rhombohedral YbNb(BO3)2 [R-3, rhombohedral] was studied in HSE, where its size of the largest magnetic moment inside any niobium atomic sphere equals 0.80 Bohr magnetons and its size of the largest magnetic moment inside any ytterbium atomic sphere equals 0.55 Bohr magnetons.
GaAlO3 [Pna21] was studied in r²SCAN, where its electron Fröhlich parameter α_e equals 1.72, its conduction-band polaron binding energy equals 133 meV, its electron polaron effective mass equals 0.47 mₑ, its Fröhlich coupling constant α for holes equals 10.3 and its mean longitudinal optical phonon energy equals 76 meV.
Within r²SCAN+rVV10 with HSE06 band edges, the ZnWO4 (010) (P2/c)/CuInS2 (101) (I-42d) interface is found to have a valence band offset of ZnWO4 with respect to CuInS2 of -2.07 eV and a conduction band offset of ZnWO4 with respect to CuInS2 of 1.09 eV.
hexagonal Ti3AuC2 [P63/mmc, hexagonal] was studied in r²SCAN, where its Ti 3d partial density of states at the Fermi level per eV per Ti atom equals 0.84, its Au 5d partial density of states at the Fermi level per eV per Au atom equals 0.095 and its C 2p partial density of states at the Fermi level per eV per C atom equals 0.093.
Within r²SCAN, trigonal BaSrAg2Zn2 [P-3m1, trigonal] is found to have a Ba-site V_zz of -6.61 ×10²¹ V/m², an asymmetry parameter of the electric field gradient at Ba of 0.00, a Ba quadrupolar coupling magnitude of 37.7 MHz, a highest nuclear quadrupole resonance frequency of barium of 18.9 MHz, a Sr-site V_zz of -1.33 ×10²¹ V/m² and an asymmetry parameter of the electric field gradient at Sr of 0.00.
tetragonal Ba2AgAu7 [P-4m2, tetragonal] was studied in r²SCAN, where its calculated E_gap equals 0.00 eV.
Within r²SCAN, rhombohedral MgTi3Rh4 [R-3m, rhombohedral] is found to have an interband part of Im ε(ω) at a photon energy of 3 eV of 22 and an interband part of Im ε(ω) at a photon energy of 5 eV of 11.
orthorhombic NaCa2TcN4 [Pmn21, orthorhombic] was studied in r²SCAN, where its volume equals 16.1 Å³/atom.
Within r²SCAN+U+rVV10, monoclinic K2MnBr4 [P21/m, monoclinic] is found to have an electron effective mass along a direction 15° from [101] of 0.45 mₑ, an electron effective mass along a direction 3° from [10−1] of 0.47 mₑ and an electron effective mass along the b axis of 0.49 mₑ.
monoclinic Ba2Ag5AmS6 [C2/m, monoclinic] was studied in r²SCAN, where its (ρλ)_max (worst transport axis) equals 617 ×10⁻¹⁶ Ω m² and its current spin polarization equals 100 %.
Within r²SCAN, tetragonal Li2AgAsS4 [I-42m, tetragonal] (+4.5% biaxial strain in the (100) plane) is found to have a lattice parameter c of 10.89 Å, a crystal density of 3.134 g/cm³, an average nearest-neighbor distance ⟨d_NN⟩ of 2.306 Å, a shortest As–neighbor distance in the first coordination shell of 2.192 Å, a maximum distance from As to its first-shell neighbors of 2.192 Å and a strain perpendicular to the (100) plane of -5.460 %.
cubic Ag3VTe4 [P-43m, cubic] (-1% biaxial strain in the (110) plane) was studied in PET-OMat-S (machine-learned potential), where its energy difference ΔE with respect to the unstrained lattice equals 0.839 meV/atom and its average in-plane stress (σ_xx + σ_yy)/2 (tensile > 0) equals -0.346 GPa.
Within r²SCAN, monoclinic Ca2HfZrO6 [P21/c, monoclinic] (at 300 K) is found to have a phonon frequency below which 50% of the heat is carried for a grain size of 100 nm of 82 cm-1 and a phonon frequency below which 90% of the heat is carried for a grain size of 100 nm of 308 cm-1.
tetragonal VCrMoMn [P42/mmc, tetragonal] was studied in SevenNet-l3i5 (machine-learned potential), where its elastic stiffness c44 equals 92.89 GPa, its Hill-averaged Poisson ratio equals 0.357, its polycrystalline P-wave velocity equals 6.301 km/s, its S-wave velocity of the polycrystalline material equals 2.971 km/s and its θ_D from the mean sound velocity equals 424.3 K.
hexagonal U2NiZnSn2 [P-6m2, hexagonal] was studied in GGA-PBEsol, where its calculated E_gap equals 0.00 eV.
CrO(PO4) [Cc] was studied in r²SCAN+U, where its E above hull equals 42 meV/atom and its crystal density equals 2.91 g/cm³.
Within r²SCAN, Y6MgZn5 [Immm] is found to have a 11 component of the elastic stiffness tensor in Voigt notation of 120 GPa, a 12 component of the elastic stiffness tensor in Voigt notation of 42.1 GPa, a 13 component of the elastic stiffness tensor in Voigt notation of 20.8 GPa, a 22 component of the elastic stiffness tensor in Voigt notation of 89.4 GPa, a 23 component of the elastic stiffness tensor in Voigt notation of 48.3 GPa and a 33 component of the elastic stiffness tensor in Voigt notation of 115 GPa.
Within r²SCAN+SOC, hexagonal HfAgIn [P63/mmc, hexagonal] is found to have a ΔH_f of -0.11 eV/atom.
A boron–boron defect pair (B_C–B_C) in 3C-SiC was studied in HSE, where its E_bind (positive = bound) for E_F at the VBM equals 0.81 eV, its E_bind (positive = bound) for E_F at midgap equals 0.16 eV, its E_bind (positive = bound) for E_F at the CBM equals -0.46 eV and its E_bind (positive = bound) for neutral defects equals 1.05 eV.
Within r²SCAN+rVV10, monoclinic Na3MgP2O6N [P21, monoclinic] (no spin) is found to have a volume of 11.9 Å³/atom.
Within r²SCAN, tetragonal Ru5AlGe4 [P4/mmm, tetragonal] is found to have a Ge 4p orbital occupancy per atom of 2.5 and an occupied Ge 4p band center relative to the Fermi level of -4.81 eV.
Sc6RhO12 [R-3] was studied in r²SCAN, where its energy separation to the next valence band of the same spin equals 0.00 eV.
Within HSE06 + spin-orbit coupling, n-type conduction in tetragonal MgHg4Se5 [I-4m2, tetragonal] is found to have a thermoelectric power at 600 K and a carrier density of 1e+18 cm⁻³ of -206 μV/K and a thermoelectric power at 600 K and a carrier density of 1e+19 cm⁻³ of -87 μV/K.
An aluminum monovacancy in orthorhombic CaAl4S7 [Pmn21, orthorhombic] (site 4b at 0.25 0.84 0.73) was studied in r²SCAN with HSE06 band edges, where its (3+/2+) charge transition level above the VBM equals 0.29 eV, its (3+/2+) charge transition level below the CBM equals 4.23 eV, its (2+/1+) charge transition level above the VBM equals 0.75 eV, its (2+/1+) charge transition level below the CBM equals 3.77 eV, its (1+/1−) charge transition level above the VBM equals 1.82 eV and its (1+/1−) charge transition level below the CBM equals 2.70 eV.